Calculated properties

crystal  space group  theory  result
GeSiO₄  Pmmm  PBE  unit cell volume 106.7 Å³; number of formula units Z 2
BiBaCs  F4̄3m  r²SCAN+rVV10  unit cell volume 570.4 Å³; number of formula units Z 4
Sn₂BaS₅  Pccn  r²SCANh  unit cell volume (Z = 4) 829.8 Å³
InOF  Fddd  SevenNet-0+D3(BJ) (machine-learned potential)  unit cell volume 622.1 Å³; number of formula units Z 16